First-principles data

At the r2SCAN level, Ca₂Rh₄SnSb₃ (No. 115) shows a L* (CIELAB colour) of 76, an a* of 2, a CIE 1976 b* coordinate of 12 and a chroma C* of 12.
At the r2SCAN level, Ti₂CrRu (No. 123) shows a net magnetization of 0.43 μB per atom.
At the r2SCAN+rVV10 level, Fm-3m VN(100) on F-43m ZnSe(110), fit 2 shows a minimum interfacial distance of 2.11 Å and a dipole potential step across the interface of -0.870 eV.
At the r2SCAN level, MoGaAl (No. 1) shows an elastic modulus c24 of 3.6 GPa, an elastic modulus c25 of 4.3 GPa, an elastic modulus c26 of 20.7 GPa, an elastic modulus c34 of 7.9 GPa, an elastic modulus c35 of -5.4 GPa and an elastic modulus c36 of 26.0 GPa.
At the r2SCAN level, Ca₂RhNbO₆ (No. 14) shows a highest infrared-active longitudinal optical mode frequency of 742 cm-1.
According to HSE06, the Cd_{In} defect in BaAu₂InBi (No. 119) (on 1 of 5 sublattice sites) has a substitutional energy of 0.12 eV.
According to r2SCAN, rock-salt PrO has a daylight transmission at 10 nm thickness of 67 % and an average interband ε₂ between 800 and 2500 nm of 0.83.
At the HSE06 level, the Hᵢ defect in SrO₂ (No. 15) shows an E(+/0) - E_VBM of 1.01 eV, an E_CBM - E(+/0) of 4.17 eV, an E(0/−) - E_VBM of 1.32 eV and an E_CBM - E(0/−) of 3.86 eV.
At the r2SCAN+rVV10 level, Ca₂PtSb (No. 11) shows a ratio of absorption cross-section to particle volume for a small sphere suspended in water at wavelengths of 400 to 700 nm of 19 μm²/μm³ and a ratio of absorption cross-section to particle volume for a small sphere suspended in water at wavelengths of 700 to 1350 nm of 6.5 μm²/μm³.
According to r2SCAN+rVV10, a-C₂₃H₂₁N₁₁Si₄₅ (mass density 2.408 g cm⁻³) (remark: a learned potential made the glass) has a tensile modulus of 164 GPa, a bond length (mean) of 1.932 Å, a formation energy relative to the pure elements of -0.106 eV per atom and a hydrostatic stress (compression positive) of -2.6 GPa.
According to r2SCAN+rVV10, NiPtTe3 (R-3m) has a B0 of 56 GPa.
According to r2SCAN with HSE06 band edges, Ta3Cr on amorphous ZrO2 (remark: a learned potential made the glass; doubtful) has a p-type Schottky barrier height of 4.017 eV.
According to r2SCAN, Pd₅CuSb (No. 123) has a B0 of 154 GPa.
According to r2SCAN+rVV10, Nb(110) on a NdAlO₃(11-20) substrate, coincidence cell 3 has a minimum interfacial distance of 2.13 Å and a dipole potential step across the interface of 1.05 eV.
At the r2SCAN+U level, CsLaCuF₆ (No. 74) shows a theoretical E_gap of 3.17 eV.
At the r2SCAN level, TmAu (No. 63) shows a B0 of 98 GPa.
At the r2SCAN level, Y₄Mg₃Pd (No. 123) shows a ratio of absorption cross-section to particle volume for a small sphere suspended in water at wavelengths of 400 to 700 nm of 23 μm²/μm³ and a ratio of absorption cross-section to particle volume for a small sphere suspended in water at wavelengths of 700 to 1350 nm of 7.5 μm²/μm³.
According to r2SCAN, cubic Gd₂O₃ has an rms vibrational amplitude of gadolinium along a single axis at T = 0 K of 0.030 Å and an rms vibrational amplitude of oxygen along a single axis at T = 0 K of 0.056 Å.
According to r2SCAN+rVV10, InAl₄Bi₂Sb₃ (No. 160) has a mean atomic volume of 31.3 Å3/atom.
At the r2SCAN+U level, Rb₂Co(SeO₄)₂·6H₂O (No. 14) shows an elastic modulus c44 of 8.8 GPa, an elastic modulus c55 of 13.4 GPa, an elastic modulus c66 of 5.7 GPa, an elastic modulus c15 of -5.2 GPa, an elastic modulus c25 of 1.3 GPa and an elastic modulus c35 of -2.3 GPa.
According to r2SCAN+rVV10, Ba2OTe (P4/nmm) has a density-of-states mass of conduction electrons of 0.44 m0, a 300 K effective density of conduction-band states NC of 7.3e+18 per cm³, an energy difference between the first and second conduction bands of 0.67 eV, a mh* of 0.98 m0, a density-of-states mass md* for holes of 3.0 m0 and a valence-band effective DOS at 300 K of 1.3e+20 per cm³.
At the HSE06 level, InAlO₃ (No. 194) shows a 300 K lattice thermal conductivity (LTC) along a from the Peierls–Boltzmann equation using HSE06 of 28.78 W m⁻¹ K⁻¹, a κL along b at 300 K (BTE, HSE06) of 28.78 W m⁻¹ K⁻¹, a κL along c at 300 K (HSE06, phonon BTE) of 24.50 W m⁻¹ K⁻¹, a phonon mean free path at 50% cumulative lattice thermal conductivity at 300 K (BTE, HSE06) of 93.5 nm, a mean phonon thermal conductivity κph at 300 K for isotopically pure material (Boltzmann transport, HSE06) of 27.40 W m⁻¹ K⁻¹ and a proportion of heat-carrying phonon scattering due to 4-phonon interactions at 300 K (Peierls-Boltzmann equation, HSE06 hybrid functional) of 2.6 %.
According to r2SCAN+rVV10, a self-trapped hole in CdZnSe₂ (No. 156) (remark: no self-trapped carrier was found) has a self-trapping energy of 0.00 eV.
According to r2SCAN, Ru2Rh3Pt (Cmcm) has a L* (CIELAB colour) of 91, an a* of 1, a CIE 1976 b* coordinate of 2 and a chroma C* of 2.
According to the study of a defect (r2SCAN+rVV10, against HSE06's band edges), interstitial H in Bi2Te3 (C2/m) has an E_f(defect) at EF = (EV + EC)/2 for the most favorable chemical potentials of 0.96 eV.
According to r2SCAN+rVV10 with HSE06 band edges, Ba₃V₂O₈(0001) on top of CaI₂(0001) has a valence band offset ΔEv (positive if lower in CaI₂) of 1.13 eV and a conduction band offset ΔEc (positive if lower in CaI₂) of 2.19 eV.
According to HSE06, C₁₃H₉CoN₅O₅ (No. 15) has a theoretical E_gap of 3.85 eV.
According to r2SCAN, In₃AlP₃Sb (No. 8) (remark: without LO-TO splitting) has a highest optical phonon frequency at Γ of 399 cm-1.
At the r2SCAN level, Ba2GaSn4 (P21/m) shows a theoretical E_gap of 0.00 eV.
According to OFR2, BaSr2Zn (P4/mmm) has a formation energy per atom of -0.06 eV per atom.
According to r2SCAN, ZrNi4Al (F-43m) has an unscreened Drude plasma frequency ħω_p of 3.18 eV, a lowest volume plasmon energy Ep of 15.77 eV, a −ε1/ε2 at 633 nm of 0.19, a solar absorptivity of the opaque material of 38 %, a daylight transmission at 10 nm thickness of 24 % and an average interband ε₂ between 800 and 2500 nm of 49.
According to r2SCAN+rVV10, RbBiGeS₄ (No. 14) has a rubidium electric field gradient (Vzz) of 2.25 ×10²¹ V/m², an EFG asymmetry parameter η at the Rb site of 0.27, an unsigned quadrupole coupling constant (QCC) of Rb of 7.25 MHz, a Rb NQR frequency ν_NQR (highest line) of 3.67 MHz, a bismuth electric field gradient (Vzz) of 10.5 ×10²¹ V/m² and an EFG asymmetry parameter η at the Bi site of 0.10.